La1 Mg1 O6 Sr1 Ta1 (space group Pc, monoclinic), Li on the Sr site by HSE06 hybrid DFT → acceptor level (0/−1) above Ev 0.81 eV, acceptor level (0/−1) below Ec 4.99 eV
Pd(NO3)2 (palladium nitrate) (space group P21/c, monoclinic), Li interstitial defect by HSE06 hybrid DFT (remark: further charges may be stable) → donor level (+1/0) above Ev 1.57 eV, donor level (+1/0) below Ec 1.97 eV
sapphire (alumina), Hf on the Al site by HSE06 hybrid DFT (remark: some electrons of Hf_Al(-2) may be the host's own) → double acceptor level (−1/−2) above Ev 7.98 eV, double acceptor level (−1/−2) below Ec 0.13 eV
Ge2 N2 O1 (space group Cmc21, orthorhombic), C on the N site by r2SCAN with HSE06 band edges (remark: further charges may be stable) → acceptor level (0/−1) above Ev 2.53 eV, acceptor level (0/−1) below Ec 1.90 eV
Al2 F2 Ge1 O4 (space group Pnma, orthorhombic), Cr on the Al site by r2SCAN with HSE06 band edges (remark: further charges may be stable) → double donor level (+2/+1) above Ev 0.16 eV, double donor level (+2/+1) below Ec 6.31 eV, donor level (+1/0) above Ev 1.64 eV, donor level (+1/0) below Ec 4.83 eV, acceptor level (0/−1) above Ev 6.37 eV, acceptor level (0/−1) below Ec 0.10 eV
Ba2 Ga1 In1 O5 (space group Imma, orthorhombic), N on the O site, Wyckoff site 4c, atomic coordinates 0.25, 0.25, 0.25 by HSE06 hybrid DFT → acceptor level (0/−1) above Ev 1.31 eV, acceptor level (0/−1) below Ec 1.60 eV
Rb1 Sb2 (space group C2/m, monoclinic), C on the Sb site, Wyckoff position 4i (0.1, 0, 0.61) by HSE06 hybrid DFT → donor level (+1/0) above Ev 0.13 eV, donor level (+1/0) below Ec 0.75 eV, acceptor level (0/−1) above Ev 0.66 eV, acceptor level (0/−1) below Ec 0.22 eV
SbP5O14 (space group Pnma), interstitial O by DD-RSH-CAM → transition level (+2/−2) above Ev 2.62 eV, transition level (+2/−2) below Ec 5.68 eV
Ge1 O5 Pb3 (space group P21, monoclinic), O interstitial by r2SCAN with HSE06 band edges (remark: further charges may be stable) → double donor level (+2/+1) above Ev 0.72 eV, double donor level (+2/+1) below Ec 2.58 eV, donor level (+1/0) above Ev 0.73 eV, donor level (+1/0) below Ec 2.57 eV, transition level (0/−2) above Ev 1.45 eV, transition level (0/−2) below Ec 1.86 eV
SrSiO3 (strontium metasilicate) (space group Pm-3m, cubic), vacancy on the Si sublattice by r2SCAN with HSE06 band edges → transition level (−3/−4) above Ev 1.99 eV, transition level (−3/−4) below Ec 2.72 eV
Cu1 S5 Sb2 Sc1 (space group Cmc21, orthorhombic), Zr on the Sc site by DD-RSH-CAM → donor level (+1/0) above Ev 1.67 eV, donor level (+1/0) below Ec 0.01 eV
Tb3WO6(BO3) (space group P63), N on O's site, site 6c at 0.13 0.62 0.22 by HSE06 hybrid DFT (remark: further charges may be stable; 4f levels left out) → triple donor level (+3/+2) above Ev 0.53 eV, triple donor level (+3/+2) below Ec 4.33 eV, double donor level (+2/+1) above Ev 1.86 eV, double donor level (+2/+1) below Ec 3.00 eV, transition level (+1/−1) above Ev 1.99 eV, transition level (+1/−1) below Ec 2.87 eV
Ga1 Mg1 O4 Sc1 (space group Imma, orthorhombic), Al on the Mg site by HSE06 hybrid DFT → donor level (+1/0) above Ev 4.73 eV, donor level (+1/0) below Ec 0.04 eV
wurtzite AlN (space group P63mc), Hf on Al's site next to O on N's site by HSE06 hybrid DFT → double acceptor level (−1/−2) above Ev 5.26 eV, double acceptor level (−1/−2) below Ec 0.34 eV
InGa3O6 (space group P-1), F on O's site, site 2i at 0.24 0.32 0.4 by r2SCAN with HSE06 band edges (remark: further charges may be stable) → donor level (+1/0) above Ev 3.73 eV, donor level (+1/0) below Ec 0.03 eV
BiB3O6 (space group Pca21), Bi vacancy by r2SCAN with HSE06 band edges (remark: further charges may be stable) → double donor level (+2/+1) above Ev 0.63 eV, double donor level (+2/+1) below Ec 4.75 eV, triple acceptor level (−2/−3) above Ev 2.04 eV, triple acceptor level (−2/−3) below Ec 3.34 eV
Si (silicon), pair made of a C interstitial defect and a F interstitial defect by r2SCAN meta-GGA → acceptor level (0/−1) above Ev 0.51 eV
Bi1 Sc1 Te3 (space group R3m, rhombohedral), Bi-on-Te antisite, Wyckoff position 3a (0, 0, 0.39) by r2SCAN+rVV10 with HSE06 band edges → acceptor level (0/−1) above Ev 0.01 eV, acceptor level (0/−1) below Ec 1.28 eV
stannite Ag2CdSnS4, Cd-on-Sn antisite by r2SCAN+rVV10 with HSE06 band edges → double acceptor level (−1/−2) above Ev 0.57 eV, double acceptor level (−1/−2) below Ec 0.74 eV
Sn(SeO3)2 (tin(IV) selenite) (space group P21/c, monoclinic), Cl on the O site, 4e site (0.08, 0.06, 0.74) by r2SCAN with HSE06 band edges → donor level (+1/0) above Ev 2.58 eV, donor level (+1/0) below Ec 2.37 eV, acceptor level (0/−1) above Ev 3.58 eV, acceptor level (0/−1) below Ec 1.38 eV
CuAu-ordered InGaP2 (space group P-4m2, tetragonal), vacancy on the P sublattice by r2SCAN with HSE06 band edges → donor level (+1/0) above Ev 1.13 eV, donor level (+1/0) below Ec 0.63 eV
La4 N2 Se3 (space group C2/c, monoclinic), vacancy on the La sublattice, at (0.16, 0.42, 0.57), Wyckoff 8f by HSE06 hybrid DFT → triple donor level (+3/+2) above Ev 1.17 eV, triple donor level (+3/+2) below Ec 1.22 eV
Sc2(SeO3)3 (space group P63/m), O vacancy, site 12i at 0.17 0.75 0.58 by HSE06 hybrid DFT (remark: further charges may be stable) → double donor level (+2/+1) above Ev 1.68 eV, double donor level (+2/+1) below Ec 4.03 eV, donor level (+1/0) above Ev 2.38 eV, donor level (+1/0) below Ec 3.34 eV
Al7 Ga1 O12 (space group R-3, rhombohedral), Al interstitial by r2SCAN with HSE06 band edges → donor level (+1/0) above Ev 7.35 eV, donor level (+1/0) below Ec 0.05 eV